We ran r²SCAN on Ba2Ni5Ge4 (C2/m) and found that its mean net atomic charge of Ba from Bader analysis is 1.25 e, its mean net atomic charge of Ni from Bader analysis is -0.23 e and its mean net atomic charge of Ge from Bader analysis is -0.34 e.

When SrSn4SeS4 (Imm2) is calculated with GGA-PBEsol (remark: doubtful: the cell and its end members may not have kept one structure), the energy of mixing ΔE_mix (reference states: SrSn4Se5 and SrSn4S5, both in space group Immm) is -2.129 meV atom⁻¹.

When Ce_Zn in Zn3Mo2O9 (P21/m) (position 2a, x/a = 0, y/b = 0, z/c = 0) is calculated with r2SCAN with HSE06 band edges, the E_ZPL (electron capture, initial charge +2) is 2.32 eV.

When Ni6AsP (Amm2) is calculated with r²SCAN, the Im ε_inter at ħω = 3 eV is 12 and the Im ε_inter at ħω = 5 eV is 7.0.

When K3PaZr2Te6 (C2/m) is calculated with r2SCAN+rVV10, the formation energy per atom is -1.2 eV atom⁻¹.

We ran HSE on Se substituting for P (8-fold site) in Zr3Pd4P4 (Immm) (1 in 12) and found that its electronic DOS in a window of about ±0.4 eV centered on the Fermi energy is 0.292 states/eV per atom.

When TiCoPtAl (F-43m) is calculated with WC, the largest single-site spin moment (m_max) is 1.127 μ_B, the MAE (positive for easy axis) is 0.000 meV atom⁻¹, the MAE density (easy axis if positive) is 0.000 MJ/m³ and the atomic orbital magnetic moment (most magnetic element) is 0.033 μ_B.

When N_i in Sr2TaN3 (C2/c) (at the allowed chemical potentials that minimize its formation energy) is calculated with r2SCAN with HSE06 band edges (remark: further charges may be stable), the defect formation energy of the +1 charge state for E_F at the valence band edge is 0.92 eV, the defect formation energy of the 0 charge state for E_F at the valence band edge is 1.93 eV, the defect formation energy of the -1 charge state for E_F at the valence band edge is 4.13 eV and the defect formation energy of the -2 charge state for E_F at the valence band edge is 7.66 eV.